| formula | symmetry | theory | remark | net magnetic moment per formula unit [μB] |
|---|---|---|---|---|
| scandium oxide (Sc₅O₆) | C2/m | r2SCAN | - | 0.00 |
| strontium beryllium manganese fluoride (SrBe₂MnF₈) | C2/m | r2SCAN+U | - | 5.00 |
| LiTaSiO5 | P21/c | r2SCAN | - | 0.00 |
| ZnMgGeSeBrCl₃ | Pm | r2SCAN | - | 0.00 |
| silver bismuth sulfide (Ag₃BiS₃) | P-1 | r2SCAN+D4 | - | 0.00 |
| Sr2Fe2OS2F2 | I4/mmm | PW91 | other calculations of this phase find no net moment | 6.75 |
| copper platinum oxide (CuPtO₂) | Pmna | r2SCAN | - | 0.00 |
| WTiCu₂Ag₂Rb₂S₈ | Pma2 | r2SCAN | the magnetic order is undecided | 0.35 |
| thallium copper palladium chloride (TlCu₂PdCl₈) | P-1 | r2SCAN+rVV10 | - | 0.00 |
| Cu₆GeMoS₈ | F-43m | r2SCAN | - | 0.00 |
| Ag₃MgPS | F-43m | r2SCAN+rVV10 | - | 0.00 |
| manganese iron tin nitride (Mn₃Fe₃Sn₂N₂) | P-4m2 | PBE | another spin order may be lower | 11.04 |
| SnMg₂GeP₄ | I-4 | HSE06 | - | 0.00 |
| Hf₃SiN₂ | P6₃/mmc | r2SCAN | - | 0.00 |
| CaB₂TeO₆ | P1 | r2SCAN | - | 0.00 |
| RhO₂H | Pmn2₁ | optB86b-vdW | - | 0.00 |
| RhTeBr | P-3m1 | vdW-DF-cx | - | 0.00 |
| P₂Se₃ | P2₁/c | r2SCAN+rVV10 | - | 0.00 |
| sodium hafnium aluminum carbide (Na₂Hf₂Al₆C₇) | P-3m1 | r2SCAN | - | 0.00 |
| palladium silver antimonide (Pd₅Ag₂Sb) | I4/mmm | r2SCAN | - | 0.00 |
| AlC3N5 | Pnma | r2SCAN+rVV10 | - | 0.00 |
| NaNdSe2 | R-3m | sX-LDA | other calculations of this phase find no net moment | 3.00 |
| MgNbPt2 | P4/mmm | r2SCAN | - | 0.00 |
| K2LiAs | Cmcm | r2SCAN+rVV10 | - | 0.00 |